Calculated properties

1. VTaN2 in Imm2: DFT (PBEsol) (remark: doubtful) density of states within about 0.2 eV of the Fermi energy 0.095 states/eV per atom
2. La2AlCl in R-3m: r²SCAN+rVV10 magnetic moment 0.00 Bohr magnetons per atom
3. Mg2P2Se6 in R-3: DFT (r2SCAN) magnetic moment 0.00 Bohr magnetons per atom
4. Y2CoN3 in Immm: DFT (r2SCAN) (remark: the magnetic order is undecided) magnetic moment 0.34 Bohr magnetons per atom
5. cubic NaTaO3, uniaxially strained by +3% along [001]: DFT (PBE) theoretical density 6.482 g cm⁻³, average nearest-neighbor distance ⟨d_NN⟩ 2.161 Å, distance from sodium to the closest atom in its first coordination shell 2.805 Å, longest Na–neighbour distance in the first coordination sphere 2.853 Å, average Poisson strain -0.393 %; vs experiment: unstrained NaTaO3 (perovskite type, Pnma): density 7.119 g/cm³ (X-ray cell volume)
6. ZrNi9Si4 in I4/mcm: DFT (r2SCAN) atomic volume 11.7 Å³ per atom
7. CdHgZnTe3 in Cm: GLLB-SC direction-averaged hole mass m_h (harmonic mean) 0.103 m_0
8. PtTe, 2D sheet, bilayer, 180° twist, Te on top of Pt: DFT (r2SCAN) density of states within about 0.2 eV of the Fermi energy 0.484 states/eV per atom